Q: What does r2SCAN+rVV10 shifted to the HSE06 gap give for rhombohedral Rb$_{2}$KAg$_{3}$P$_{2}$ (No. 166)?
A: The calculated E$_{onset}$ − E$_{g}$ is 0.01 eV, the direct-transition absorption onset at α = 10 × 10⁴ cm⁻¹ is 2.42 eV, the α$_{direct}$ at λ = 589 nm is 3.3 per μm and the η$_{max}$ of an ideal 0.5 μm thick solar cell (direct transitions only) is 21.9 %.

Q: What does r2SCAN+rVV10 give for tetragonal Ga$_{2}$SnTe (110) (No. 122) (terminated by half a layer of Ga$_{2}$SnTe over Ga$_{2}$SnTe and Ga$_{2}$SnTe, from the bulk band edges)?
A: The surface electron affinity χ is 4.29 eV.

Q: What does hybrid DFT (HSE06) give for monoclinic thallium carbonate (001) (No. 12) (terminated by O over Tl, from the bulk band edges)?
A: The surface ionization potential (IP) is 6.19 eV.

Task: estimate the PBEsol+DMFT result for In2Ti2O7 (C2/m).
Answer: largest long-lived d-shell local moment in the paramagnetic state 0.000 μ_B and maximum instantaneous local moment of a d shell 1.195 μ_B

Q: What does DFT (r2SCAN) give for rhombohedral V$_{2}$RhC (No. 166)?
A: The bulk modulus B is 256 GPa.

Q: What does DFT (r2SCAN) give for C15b MgCu$_{4}$Sn?
A: The V$_{zz}$(Mg) is 0.00 ×10²¹ V/m², the V$_{zz}$(Cu) is -6.83 ×10²¹ V/m², the asymmetry parameter η of the Cu EFG tensor is 0.00, the Cu quadrupolar coupling constant C$_{Q}$ (absolute value) is 36.3 MHz, the highest zero-field quadrupole resonance frequency of the Cu nuclei is 18.2 MHz and the V$_{zz}$(Sn) is 0.00 ×10²¹ V/m².

Q: What does r2SCAN+rVV10 give for a (11-20)-oriented surface of rhombohedral lanthanum iron tin oxide (La2FeSnO6) (R-3, #148) (11.6 Å film) (remark: not the ground state)?
A: The surface electron affinity χ is 3.62 eV.

Q: What does DFT (r2SCAN) give for Sc8GaS4 (I4/m)?
A: The shear elastic modulus is 46.6 GPa, the Young's modulus (Y) is 118 GPa, the Poisson's ratio σ is 0.26, the ρ is 3.55 g/cm³, the incompressibility K is 82.9 GPa and the universal anisotropy index (5G_V/G$_{R}$ + K$_{V}$/K$_{R}$ − 6) is 0.42.

Task: estimate the hybrid DFT (HSE06) result for monoclinic Cd$_{3}$O$_{2}$S (No. 9).
Answer: calculated band gap 1.14 eV

Q: What does DFT (r2SCAN) give for orthorhombic Ca$_{2}$Cu$_{5}$Au$_{5}$ (No. 47)?
A: The 3d-projected local density of states at the Fermi level per eV per calcium atom is 0.32, the 3d-projected local density of states at the Fermi level per eV per copper atom is 0.12 and the 5d-projected local density of states at the Fermi level per eV per gold atom is 0.069.

Q: What does r2SCAN and r2SCAN+rVV10 give for orthorhombic Rb$_{2}$PtAs$_{2}$ (No. 63)?
A: The ion-clamped dielectric constant is 7.44, the ionic permittivity is 3.93, the index of refraction is 2.73, the optical birefringence is 0.782, the R (below E$_{g}$) is 0.215 and the α$_{e}$ is 24.3 Å³ per formula unit.

Task: estimate the DFT (r2SCAN) result for MoGa (P4/nmm).
Answer: shear elastic modulus 97.0 GPa, Young's modulus (Y) 247 GPa, Poisson's ratio σ 0.27, ρ 9.03 g/cm³, incompressibility K 182 GPa and universal anisotropy index (5G_V/G$_{R}$ + K$_{V}$/K$_{R}$ − 6) 0.17

Q: What does r2SCAN+U give for tetragonal Ba$_{2}$CuOsO$_{6}$ (No. 139)?
A: The per-atom electron population of the occupied O(2p) states is 5.1 and the DOS-weighted average of E − E$_{F}$ over occupied O 2p states is -3.64 eV.

Task: estimate the DFT (r2SCAN) result for tetragonal lanthanum oxyfluoride (No. 129) (at 600 K).
Answer: 50% quantile of the κ$_{L}$-weighted phonon frequency distribution 78 cm⁻¹ and 90% quantile of the κ$_{L}$-weighted phonon frequency distribution 331 cm⁻¹

Task: estimate the DFT (r2SCAN) result for ScPd6Ag (P4/mmm).
Answer: second-order elastic constant C$_{11}$ 189 GPa, second-order elastic constant C$_{12}$ 145 GPa, second-order elastic constant C$_{13}$ 140 GPa, second-order elastic constant C$_{33}$ 196 GPa, second-order elastic constant C$_{44}$ 75.0 GPa and second-order elastic constant C$_{66}$ 78.7 GPa

Task: estimate the hybrid DFT (HSE06) result for pyrochlore gadolinium zirconate.
Answer: calculated band gap 4.69 eV

Q: What does r2SCAN+rVV10 shifted to the HSE06 gap give for rhombohedral Cu$_{3}$TaTe$_{3}$S (No. 160)?
A: The static refractive index n(0) is 2.92, the ion-clamped dielectric constant is 8.51, the n(589 nm) is 3.37, the optical birefringence (λ → ∞) is 0.140, the Δn(589 nm) is 0.209 and the direct-transition absorption onset at α = 1 × 10⁴ cm⁻¹ is 2.44 eV.

Q: What does DFT (r2SCAN) give for PdAs2 (C2/c) (at 600 K)?
A: The third-order force as a percentage of the second-order force for classical thermal displacements is 21, the four-phonon scattering as a percentage of all scattering of heat-carrying phonons is 18 and the coherences' conductivity κ$_{C}$ as a percentage of total lattice thermal conductivity is 1.

Q: What does r2SCAN+rVV10 give for orthorhombic Ca(SCN)$_{2}$·2H$_{2}$O (No. 62)?
A: The formation enthalpy is -0.79 eV/atom.

Task: estimate the r2SCAN+U result for triclinic FePa(PO$_{4}$)$_{2}$ (No. 2).
Answer: magnetic moment per atom 0.00 μ_B/atom

Task: estimate the r2SCAN+rVV10 with HSE06 band edges result for nitrogen incorporated on the oxygen sublattice in laurionite-type barium hydroxide iodide.
Answer: luminescence band width at room temperature for capture of a hole by the defect with charge -1 0.51 eV

Q: What does r2SCAN+rVV10 give for tetragonal Li$_{2}$HgGeSe$_{4}$ (No. 121)?
A: The per-atom electron population of the occupied Hg(5d) states is 10, the band center ε_5d − E$_{VBM}$ of occupied Hg states is -6.01 eV, the per-atom electron population of the occupied Ge(4s) states is 1.3, the band center ε_4s − E$_{VBM}$ of occupied Ge states is -9.29 eV, the per-atom electron population of the occupied Ge(4p) states is 2.2 and the per-atom electron population of the occupied Se(4p) states is 4.8.

Task: estimate the r2SCAN+U and HSE06 result for monoclinic trivanadium heptoxide (No. 15).
Answer: max. polar LO freq. 1101 cm⁻¹

Task: estimate the DFT (r2SCAN) result for cubic Sr$_{3}$Co$_{4}$Ga$_{4}$ (No. 217).
Answer: bulk modulus B 64 GPa

Q: What does r2SCAN+rVV10 with HSE06 band edges give for Cl on S's site in orthorhombic GeS (Pnma)?
A: The E(+1/-1) - E$_{VBM}$ is 1.35 eV and the E$_{CBM}$ - E(+1/-1) is 0.34 eV.

Task: estimate the r2SCAN with HSE06 band edges result for Al vacancy in CuMg2AlSe4 (I-42m) (in the growth that favours it most).
Answer: formation energy at the VBM for charge state -3 7.17 eV

Task: estimate the r2SCAN+rVV10 result for monoclinic Cs$_{2}$SiSeS$_{2}$ (No. 12).
Answer: m$_{e}$* (13° from [101]) 0.83 m0, electron effective mass along b 2.9 m0 and m$_{e}$* (9° from [10$\bar{1}$]) 3.4 m0

Task: estimate the HSE06+BSE result for α-AlF3 (R-3c).
Answer: ground-state direct-exciton binding energy 1.849 eV, E$_{opt}$ (first bright exciton) 8.998 eV and n at 589 nm including e–h interaction 1.425
When AlF3 (R-3c) is measured, the refractive index is 1.38 (at 589 nm).

Q: What does DFT (r2SCAN) give for cubic TiIrPdCu (110) (No. 216) (8.5 Å film) (remark: doubtful: the cells may differ in a second way, such as a distortion that only some of them made, so their differences needn't come from the stated change)?
A: The E$_{vac}$ − E$_{F}$ is 4.56 eV.

Q: What does r2SCAN+U give for monoclinic MnPdAsO$_{6}$ (No. 15)?
A: The convex hull distance ΔE$_{hull}$ is 46 meV atom⁻¹ and the ρ is 6.06 g/cm³.

Task: estimate the r2SCAN+rVV10 with HSE06 band edges result for monolayer ZrS$_{3}$ stacked on monolayer HfNBr (remark: this method failed a lab check: barrier for holes).
Answer: VBO (bottom layer relative to the top layer) -0.366 eV

Q: What does r2SCAN, from the elastic constants give for rhombohedral TlBiO$_{3}$ (No. 161)?
A: The polycrystalline longitudinal sound velocity is 3.07 km/s, the transverse elastic wave velocity v$_{t}$ of the polycrystalline material is 1.24 km/s and the Θ$_{D}$ (elastic) is 149 K.